Simulation summary

| Crystal | Space group | Method | Remark | Result |
|---|---|---|---|---|
| Mn7SiO12 | I41/acd | r2SCAN+U | - | magnetic moment per formula unit 29.0 μB |
| Na₂TaN₂ | R3̄m, #166 | r2SCAN+rVV10 | - | total spin moment 0.00 μB per formula unit |
| CsRbHfWB2O9 | C2 | r²SCAN | - | magnetic moment 0.00 μB/formula unit |
| RaNiC₂ | P4/nmm, #129 | r²SCAN | - | magnetic moment 0.00 μB/formula unit |
| Sr2CuRuO6 | Cm | r²SCAN | - | magnetic moment 0.00 μB per formula unit |
| Mo₆Zn₃GeN₂ | R32, #155 | r²SCAN | - | total magnetic moment 0.00 μB per formula unit |
| KV₃F₁₀ | P6₃mc, #186 | r²SCAN | another spin order may be lower | net moment per formula unit 6.01 μB |
| manganese monoxide | P4₂/mmc, #131 | LDA+U | another spin order may be lower | total spin moment 4.29 μB per formula unit |
| Sr3Ir2O9 | R-3c | r²SCAN | - | total magnetic moment 0.00 μB per formula unit |
| URuS₃ | Pnma, #62 | r²SCAN | - | total spin moment 0.00 μB/formula unit |
| GdNi₃Be₂ | P6/mmm, #191 | r²SCAN | - | net magnetic moment 7.1 μB per formula unit |
| La₃SbO₃ | C2/m, #12 | r2SCANh | - | magnetic moment 0.00 μB/formula unit |
| Cr₇Ga₃ | C2/m, #12 | GGA-PBEsol | doubtful; another spin order may be lower | total magnetic moment 2.45 μB/formula unit |
| SrY₁₅Au₁₆ | Fm3̄m, #225 | r²SCAN | - | total spin moment per formula unit 0.00 μB |
| PbSbTeSeI | R3̄m, #166 | r2SCAN+rVV10 | - | total magnetic moment per formula unit 0.00 μB |
| V₂Pd₂Pt | Cmmm, #65 | r²SCAN | - | magnetic moment per formula unit 0.00 μB |
| NbMnRu₂ | P4/mmm, #123 | optB88-vdW+SOC | other calculations of this phase find no net moment | net magnetic moment 3.80 μB/formula unit |
| NdAu4Sb12 | Im-3 | r²SCAN | 4f moments left out | total spin moment 0.00 μB/formula unit |
| YFeSi | P4/nmm | GGA-PBE | - | magnetic moment 0.00 μB/formula unit |
| LaMgSnI | P3̄m1, #164 | r2SCAN+rVV10 | - | total magnetic moment 0.00 μB per formula unit |
| Y₂Ni₂S₅ | P4₂/m, #84 | r2SCAN+rVV10 | - | magnetic moment 0.00 μB per formula unit |
| La₄RhTe₃ | P2/c, #13 | r2SCAN+rVV10 | - | net magnetic moment 0.94 μB per formula unit |
| Cd₆MnO₈ | Fm3̄m, #225 | PBE+U | other calculations of this phase find no net moment | magnetic moment 3.0 μB per formula unit |
| Hf₅Ge₄ | Pnma, #62 | r²SCAN | - | total magnetic moment 0.00 μB/formula unit |
| SrCuF₄ | I4/mcm, #140 | r²SCAN | - | net moment 0.00 μB/formula unit |
| rutile-type chromium dioxide | - | r²SCAN | - | net moment per formula unit 2.00 μB |
| Ti₃CSe | Cmcm, #63 | r²SCAN | - | total magnetic moment per formula unit 0.00 μB |
| Sr2MnZrO6 | I4/m | r2SCAN+U | - | magnetic moment per formula unit 0.00 μB |
| Ca₂PbTe₃ | Immm, #71 | r2SCAN+rVV10 | - | magnetic moment 0.00 μB per formula unit |
| MnCoGa₂ | I4/mmm, #139 | GGA-PBEsol | - | net magnetic moment 0.00 μB/formula unit |
| neptunium triiodide | P6₃/m, #176 | TASK | not the ground state | net moment per formula unit 4.00 μB |
| Cs3BAs2 | C2/c | r²SCAN | - | total magnetic moment 0.00 μB per formula unit |